Calculated properties

DFT-PBEsol gives ordered Ge0.75Si0.25 (Cm, monoclinic) a conventional cell volume of 532.1 Å³ and a number of atoms in the cell of 24.
DFT (r2SCAN) predicts that BeCd2ZnSe4 (R3m, rhombohedral) has a conventional cell volume (hexagonal axes) of 582.4 Å³, a number of atoms in the cell of 24 and a volume per atom of 24.27 Å³.
DFT-PBEsol predicts that rock-salt CsF (Fm-3m) has a conventional cell volume of 211.4 Å³, a number of formula units Z of 4 and a volume per atom of 26.43 Å³.
r²SCAN+D3(BJ) predicts that Ca3NbVO8 (Cm) has a conventional cell volume (26 atoms) of 355.3 Å³ and a volume per atom of 13.67 Å³.
PBE+U predicts that BaGd2B18 (P4/mmm, tetragonal) has a conventional cell volume (21 atoms) of 215.7 Å³.
vdW-DF2 gives TiVW (P4/nmm, tetragonal) a conventional cell volume of 97.45 Å³ and a number of formula units Z of 2.
r²SCAN+U predicts that Nb3V(PO4)6 (P1, triclinic) has a conventional cell volume of 480.8 Å³ and a number of formula units Z of 1.
SOGGA gives LaNb2Ru3 (P4/mmm, tetragonal) a conventional cell volume of 103.6 Å³ and a number of atoms in the cell of 6.
DFT (r2SCAN) gives Sc2SeS (R-3m, rhombohedral) a conventional cell volume (hexagonal axes) of 228.5 Å³, a number of formula units Z of 3 and a volume per atom of 19.04 Å³.
DFT (r2SCAN) gives Cu4(PO4)3 (P-1, triclinic) a conventional cell volume (Z = 2) of 467.8 Å³.
hybrid DFT (HSE06) gives CaCu2InS4 (I-42m, tetragonal) a conventional cell volume of 320.7 Å³ and a number of formula units Z of 2.
DFT (r2SCAN) predicts that ZrSnO4 (Cmmm) has a conventional cell volume (12 atoms) of 150.2 Å³.